PbTi2O6 in No. 12, 600 K; r2SCAN; cubic anharmonic force as a percentage of the harmonic force at classical thermal displacements 21; four-phonon scattering as a percentage of all scattering of heat-carrying phonons 12; 100 × κC/(κP + κC) 24
In3AsSe3 in No. 8, 300 K; r2SCAN+rVV10; cubic anharmonic force as a percentage of the harmonic force at classical thermal displacements 19; four-phonon scattering as a percentage of all scattering of heat-carrying phonons 32; 100 × κC/(κP + κC) 3